Calculated properties

Formula; Space group; System; Method; Calculated Eg [eV]; experiment
monoclinic Sr5N2S2; C2/m, monoclinic; -; DD-RSH-CAM; 2.16; -
hexagonal MgNi2Te3; P6_322, hexagonal; (0001) in-plane biaxial strain of -1.6%; PBEsol+SOC; 0.00; -
In0.933B0.067As; F-43m, cubic; chemically disordered alloy; HSE06 hybrid DFT; 0.48; -
trigonal TaV3Ga2C2; P3m1, trigonal; -; HSE06 hybrid DFT; 0.00; -
hexagonal MoIr3Co2; P-6m2, hexagonal; at the lattice parameters of MoCu3Co2; DFT-LDA; 0.00; -
monoclinic MnN4H8Cl2; C2/m, monoclinic; -; HSE06 hybrid DFT; 4.96; -
Ag2La3In; P4/mmm; -; r²SCAN+rVV10; 0.00; -
orthorhombic Cs2SbH; Pnma, orthorhombic; -; r²SCAN+rVV10; 1.26; -
cubic ZrCu2Ga; Fm-3m, cubic; uniaxially strained by -1.5% along [111]; SCAN+rVV10; 0.00; -
beta-cristobalite SiO2; I-42d, tetragonal; applied [100]–[001] shear of +4.5%; HSE06 hybrid DFT; 7.46; unstrained SiO2 (phase not stated): band gap 9.0 eV (indirect)
tetragonal TaZn2Al; P4/mmm, tetragonal; -; r2SCAN meta-GGA; 0.00; -
tetragonal AgAu4Zn4; I4/m, tetragonal; -; r2SCAN meta-GGA; 0.00; -